DFT results

Task: estimate the DFT-r2SCAN result for AgAuZn2 intermetallic (space group Fm-3m, cubic).
Answer: energy below which phonons contribute half of the electrical resistivity at 77 K 6.6 meV